Simulation summary

* Nd3Fe2Ni9B4 in No. 191: r2SCAN unit cell volume 224.5 Å³, number of atoms in the cell 18
* Zn3Mo2N4 in P3m1: r2SCAN volume of the unit cell 789.1 Å³, number of atoms in the cell 72
* TaRh2Ga in No. 123: r2SCAN unit cell volume (4 atoms) 58.11 Å³
* Al4O5Cl2 in No. 71: HSE06+D3 conventional cell volume (Z = 2) 257.6 Å³
* AgGaS2 in No. 43: HSE06 unit cell volume 695.1 Å³, number of formula units Z 8
* SnPb5S6 in P-31m: PBEsol unit cell volume 308.1 Å³, number of formula units Z 1
* Al3RuO6 in No. 146: r2SCAN volume of the unit cell (hexagonal axes, 30 atoms) 273.6 Å³
* Bi3SbSe2Te4 in No. 8: SevenNet-0+D3(BJ) (machine-learned potential) cell volume V 623.9 Å³, number of formula units Z 2, volume per atom 31.19 Å³
* Al5P2As3 in No. 119: PBEsol unit cell volume 437.1 Å³, number of formula units Z 2
* PbGeO3 in No. 148: HSE06+D3 volume of the unit cell (hexagonal axes) 439.5 Å³, number of atoms in the cell 30
* Nb8AsS in No. 99: r2SCAN conventional cell volume (10 atoms) 178.5 Å³
* NaBiW2S8 in No. 12: PBEsol unit cell volume (Z = 4) 1065 Å³, volume per atom 22.20 Å³
* Ta3VRe4 in No. 229: r2SCAN unit cell volume 249.8 Å³, number of formula units Z 2
* MoRu2 in No. 15: PBEsol conventional cell volume (12 atoms) 167.7 Å³, volume per atom 13.98 Å³
* GaAsO4 in P21/c: r2SCAN cell volume V (Z = 2) 113.9 Å³
* SnSi2Ge3 in No. 8: PET-OMAD-S (machine-learned potential) unit cell volume 562.7 Å³, number of atoms in the cell 24, volume per atom 23.44 Å³
* Fr2TlGaCl6 in No. 225: r2SCAN+rVV10 conventional cell volume 1243 Å³, number of formula units Z 4
* TiSi2O6 in C2: SevenNet-l3i5 (machine-learned potential) unit cell volume (Z = 2) 278.7 Å³
* CsCl-type MgPd in No. 221: SevenNet-l3i5 (machine-learned potential) volume of the unit cell (Z = 1) 32.44 Å³, volume per atom 16.22 Å³
* Mg2HgSTe2 in No. 156: PBEsol (remark: doubtful) unit cell volume (6 atoms) 180.3 Å³
* cubic PbTiO3 in No. 221: MACE-MPA-0 (machine-learned potential) unit-cell volume (5 atoms) 62.80 Å³
* Ca2AuZnN in P21/m: r2SCAN cell volume V (Z = 2) 192.3 Å³
* Zr3Tc2Pd in No. 164: r2SCAN conventional cell volume (6 atoms) 107.2 Å³
* InSc2Al2N5 in No. 44: HSE06 volume of the unit cell (20 atoms) 257.0 Å³
* Y2CoPt in No. 26: r2SCAN unit cell volume 174.3 Å³, number of formula units Z 2, volume per atom 21.79 Å³
* Hf3Pt3Sb4 in No. 220: r2SCAN cell volume V 831.2 Å³, number of formula units Z 4
* Ca3Ag3P2Sb in No. 174: PET-OMat-S (machine-learned potential) unit cell volume (Z = 1) 197.6 Å³
* phenacite-type Li2WO4: optB88-vdW cell volume V (hexagonal axes, 126 atoms) 1724 Å³
* In4P3Te in No. 221: TM conventional cell volume 179.2 Å³, number of formula units Z 1
* NbWS4 in P-6m2: r2SCAN+D3(BJ)-ATM unit cell volume 113.3 Å³, number of atoms in the cell 6
* Ba2W2N5 in No. 12: HSE06 cell volume V 302.0 Å³, number of atoms in the cell 18, volume per atom 16.78 Å³
* Al3P2As in C2221: PBEsol unit cell volume (Z = 4) 509.8 Å³, volume per atom 21.24 Å³